DFT results

formula; symmetry; functional; density [g/cm³]; energy above competing phases [meV/atom]; cohesive energy [eV/atom]
tetragonal InReS3; I-4m2; r2SCAN+rVV10; 5.93; 138; 4.52